Y2TaO4(PO4) in I-4m2; r²SCAN; bulk modulus: 140 GPa
La₂CrRh₃As₄ in P-4m2; r²SCAN; bulk modulus: 123 GPa
BaAlSnH in P3m1; PET-MAD-S 1.6 (machine-learned potential); bulk modulus: 42 GPa
Mg₇Ag in Fm-3m; r²SCAN; bulk modulus: 44 GPa
Sr₉Bi₃N₂ in P-3m1; r2SCAN+rVV10; bulk modulus: 36 GPa
Sr5V2N6 in C2/c; r²SCAN; bulk modulus: 85 GPa
MgMn₆P₄ in P-6m2; r²SCAN; bulk modulus: 117 GPa
YZr₂Ru₃ in P4/mmm; r²SCAN; bulk modulus: 164 GPa
MoRh in P-6m2; r²SCAN; bulk modulus: 283 GPa
BaAg₂Au₂ in I4/mmm; r²SCAN; bulk modulus: 64 GPa
La₂ZnIn in Pmm2; GGA-PBEsol; bulk modulus: 39 GPa
MgCu₄Ge in F-43m; r²SCAN; bulk modulus: 117 GPa
Y₂Au₂Si₃ in Cmcm; r²SCAN; bulk modulus: 115 GPa
YMnC2 in Amm2; r²SCAN; bulk modulus: 141 GPa
CsAuSi2Cl6 in Pa-3; r²SCAN; bulk modulus: 8 GPa
InAsS in Pnma; r2SCAN+rVV10; bulk modulus: 23 GPa